First-principles data

Compound  Symmetry  Theory  Result
In₃AlN₃Sb  R3m  AM05  volume of the unit cell (hexagonal axes, Z = 3) 431.4 Å³; volume per atom 17.98 Å³
zinc blende gallium bismuthide  F4̄3m  PBEsol  cell volume 254.0 Å³; number of atoms in the cell 8; volume per atom 31.74 Å³
KCuH₂O₂  C2  PBEsol  cell volume V 167.4 Å³; number of formula units Z 2
CeHf₇O₁₆  P1  r2SCAN  cell volume V 275.3 Å³; number of formula units Z 1